Computed values

Calculations on wolframite-type FeVO4 in P2/c with r2SCAN+U yield a unit cell volume (12 atoms) of 119.0 Å³ and a volume per atom of 9.920 Å³.
With DFT-r2SCAN, we obtain for ZrPt5Ag2 in I4/mmm a volume of the conventional unit cell of 260.5 Å³, a number of atoms in the cell of 16 and a volume per atom of 16.28 Å³.
With DFT-PBEsol, we obtain for Sc5As3Se3 in Pmm2 a unit cell volume (Z = 1) of 316.8 Å³ and a volume per atom of 28.80 Å³.
With SevenNet-l3i5 (machine-learned potential), we obtain for HfSe2 in I4_1/amd a conventional cell volume (Z = 4) of 323.2 Å³.
With DFT-PBEsol, we obtain for Cd3HgBi4As4 in P3m1 a conventional cell volume (12 atoms) of 308.6 Å³.
With MACE-MPA-0 (machine-learned potential), we obtain for TaCuS2 in P6_3mc a cell volume of 132.2 Å³ and a number of formula units Z of 2.
Calculations on BaSr3O4 in Pm-3m with DFT-r2SCAN yield a unit cell volume (8 atoms) of 146.5 Å³.
With r2SCAN+rVV10, we obtain for Ga5Al3N8 in P3m1 a conventional cell volume (16 atoms) of 175.3 Å³.
With DFT-PBEsol, we obtain for Ta2Ti3 in C2/m a unit cell volume (Z = 2) of 169.9 Å³.
Calculations on NaHg2I5 in P1 with r2SCAN+rVV10 yield a unit-cell volume (8 atoms) of 316.7 Å³.
With MACE-MPA-0 (machine-learned potential), we obtain for SrPtGe2 in R-3m a cell volume V (hexagonal axes, 12 atoms) of 267.3 Å³ and a volume per atom of 22.28 Å³.
With DFT-r2SCAN, we obtain for Cs2NaCuH6 in I4/mmm a conventional cell volume (Z = 2) of 383.2 Å³.
Calculations on CsYAg8 in C2/m with DFT-PBE yield a unit cell volume of 563.5 Å³, a number of atoms in the cell of 20 and a volume per atom of 28.18 Å³.
Calculations on Fe3VO6 in C2 with r2SCAN+U yield a unit cell volume (40 atoms) of 436.0 Å³.
With DFT-PBEsol, we obtain for Ni2GeSi in P2_1/m a unit cell volume of 101.8 Å³ and a number of formula units Z of 2.
Calculations on AlB2N3 in Fmm2 with rVV10 yield a volume of the conventional unit cell (Z = 4) of 249.9 Å³.
Calculations on MoP in P-6m2 with DFT-r2SCAN yield a cell volume V of 28.84 Å³ and a number of atoms in the cell of 2.
With vdW-DF2, we obtain for GeSiO4 in Cmmm a unit cell volume (12 atoms) of 113.4 Å³ and a volume per atom of 9.449 Å³.
With revPBE, we obtain for LiNbCl3 in P6_3/mmc a volume of the unit cell of 293.3 Å³ and a number of formula units Z of 2.
With DFT-r2SCAN, we obtain for Hf2WAl2Ga in C2/m a cell volume V of 206.9 Å³, a number of atoms in the cell of 12 and a volume per atom of 17.25 Å³.
With revPBE, we obtain for Fe in Fm-3m (remark: doubtful) a cell volume of 41.31 Å³ and a number of atoms in the cell of 4.
Calculations on VB4 in Immm with optB88-vdW yield a cell volume of 79.06 Å³ and a number of formula units Z of 2.
With BEEF-vdW, we obtain for LuGaO3 in Pm-3m a unit cell volume of 56.29 Å³ and a number of formula units Z of 1.
Calculations on (CNCl)(CCl4) in P2_1/m with r2SCAN+D4 yield a volume of the conventional unit cell (Z = 2) of 394.4 Å³.